Calculated properties

1. PtIrMoTa (Pmmm): r2SCAN cell volume 61.60 Å³, number of formula units Z 1
2. Ga6P5As (P3m1): revPBE volume of the conventional unit cell (12 atoms) 265.5 Å³
3. hcp silver (P63/mmc): MACE-MPA-0 (machine-learned potential) unit cell volume (2 atoms) 36.05 Å³
4. PdNb4 (Fmmm): r2SCAN unit cell volume 345.6 Å³, number of atoms in the cell 20
5. PbCa2Cl6 (R-3m): r²SCAN+rVV10 unit-cell volume (hexagonal axes, Z = 3) 771.1 Å³
6. zirconium nitride (P63/mmc): MACE-MPA-0 (machine-learned potential) volume of the conventional unit cell (4 atoms) 49.11 Å³
7. Al3Ga2P2As3 (Cm): PET-OMat-S (machine-learned potential) cell volume V (20 atoms) 449.3 Å³
8. Cu2TlCsBr2Cl2 (C2): r²SCAN+SOC unit cell volume (16 atoms) 526.7 Å³
9. Mg2KRbAs2 (P4mm): PBEsol unit-cell volume (6 atoms) 163.6 Å³, volume per atom 27.26 Å³
10. germanium carbide (P42/mnm): PBEsol volume of the conventional unit cell 99.83 Å³, number of formula units Z 4
11. KCe2Br8 (P-1): r²SCAN+U volume of the unit cell 345.5 Å³, number of atoms in the cell 11
12. Nb5Rh6Sb6 (Cm): r2SCAN unit cell volume (Z = 2) 696.3 Å³, volume per atom 20.48 Å³